Within r2SCAN + spin-orbit coupling, NbCrMnGa (space group F-43m, #216) is found to have a m_orb(Nb) for M ∥ a of -0.017 Bohr magnetons, a m_orb(Cr) for M ∥ a of -0.013 Bohr magnetons and a m_orb(Mn) for M ∥ a of 0.006 Bohr magnetons.
Ta2Pt9In (space group P4/mmm, #123) was studied in r²SCAN, where its Ta-site field-gradient asymmetry parameter equals 0.00, its electric field gradient V_zz at In equals 3.37 ×10²¹ V/m² and its In-site field-gradient asymmetry parameter equals 0.00.
Sn7Ge7Si2 (space group P3m1, #156) (-3% biaxial strain in the (10-10) plane) was studied in SOGGA, where its E_strained − E_unstrained equals 19.08 meV/atom and its mean in-plane stress (negative in compression) equals -3.603 GPa.
A vacant As site (VAs) in NaCdAs (space group Pnma, #62) was studied in r2SCAN with HSE06 band edges, where its trap level E_t − E_v (+1/0) equals 0.23 eV and its trap depth E_c − E_t (+1/0) equals 0.00 eV.
Within HSE, MnPt5Sb (space group P4/mmm, #123) (on the lattice of MnCu5Sb) is found to have a total magnetic moment per atom of 0.67 μB/atom.
Within r²SCAN, La3RhIn3Si2 (space group P-62m, #189) is found to have a ħω_p of 2.34 eV, a Fermi velocity v_F (rms) of 4.30 ×10⁵ m/s, a ρλ of 39.5 ×10⁻¹⁶ Ω m², a minimum plasma frequency of 2.02 eV, a maximum plasma energy ħω_p of 2.88 eV and a best-axis ρλ of 23.7 ×10⁻¹⁶ Ω m².
Within r2SCAN+rVV10, a-(Al2O3)0.449(B2O3)0.246(SiO2)0.305 (remark: a learned potential made the glass) is found to have a ρ of 2.643 g cm⁻³, an E-modulus of 97.050 GPa, an average cation coordination number of 4.004, a bond length (mean) of 1.678 angstrom and a ΔE_form of -2.938 eV per atom.
Within r2SCAN+rVV10, AgCl4F (space group C2/c, #15) is found to have an average Bader charge of Ag of 0.73 e, an average Bader charge of Cl of -0.02 e and an average Bader charge of F of -0.64 e.